| Compound | Symmetry | Functional | n(Co 3d) per atom summed over filled states | Band center ε_3d − E_VBM of occupied Co states [eV] | n(Ti 3d) per atom summed over filled states | Band center ε_3d − E_VBM of occupied Ti states [eV] | n(O 2p) per atom summed over filled states | Band center ε_2p − E_VBM of occupied O states [eV] |
|---|---|---|---|---|---|---|---|---|
| CoTi2O5 | C2/c | r2SCAN+U | 7.2 | -2.77 | 1.9 | -4.20 | 5.0 | -3.51 |